Calculated properties

Crystal	Space group	Functional	Volume [Å³ per atom]
tetragonal IrCuZnAl	I-4m2	LDA	12.7
tetragonal La2Ir3ZnAs4	P-4m2	r²SCAN	19.1
orthorhombic TiNb	Pmm2	PET-OMat-S (machine-learned potential)	17.7
monoclinic KCoPO4·H2O	Pc	r2SCAN+U	11.0